Calculations on orthorhombic Ge1 P4 Sr3 (space group Pnma) with r²SCAN + spin-orbit coupling yield a r2SCAN-calculated gap including spin-orbit effects of 0.93 eV. With r²SCAN+U, we obtain for monoclinic F1 Mn3 O5 (space group C2/m) a net magnetization of 1.32 T and a spin polarization of the density of states at the Fermi level of 100 %. With r²SCAN+rVV10, we obtain for orthorhombic Ag1 Ba1 Gd1 S3 (space group Cmcm) (600 K) a κ_L of 1.0 W m⁻¹ K⁻¹, a k_L (no isotope scattering) of 1.0 W m⁻¹ K⁻¹, a lattice thermal conductivity at a grain size of 100 nm of 0.88 W m⁻¹ K⁻¹, a phonon thermal diffusivity of 0.62 mm²/s, a volumetric specific heat at constant volume of 1.68 MJ/(m³ K) and a heat-capacity-weighted relative anharmonic linewidth (% of phonon frequency) of 5.2. With HSE06, we obtain for tetragonal Br1 Cl5 Cs2 Ru1 (space group I4mm) a magnetic moment of 0.22 Bohr magnetons per atom. With PBEsol+U, we obtain for a neutral missing oxygen atom (site 4 of 4) in monoclinic Cr2 K2 O7 (space group C2/c) (44-atom simulation cell) a total spin magnetic moment of the cell of 2 Bohr magnetons and a largest single-site spin moment (m_max) of 2.159 Bohr magnetons. With r2SCAN, we obtain for tetragonal B4 Rh4 Sc1 (space group P4₂/nmc) an ε″ (interband, 3 eV) of 15 and an ε″ (interband, 5 eV) of 9.6. Calculations on orthorhombic Be1 O3 Zn2 (space group Imm2) with r2SCAN (remark: signs depend on the cell's orientation) yield a piezoelectric coefficient d15 of -6.2 pC/N, a piezoelectric coefficient d24 of 7.9 pC/N, a piezoelectric coefficient d31 of -2.0 pC/N, a piezoelectric coefficient d32 of 3.3 pC/N and a piezoelectric coefficient d33 of -1.6 pC/N. Calculations on orthorhombic Mg3 Se1 Te2 (space group Cmc2₁) with HSE06 yield a calculated VBM–CBM gap of 3.37 eV.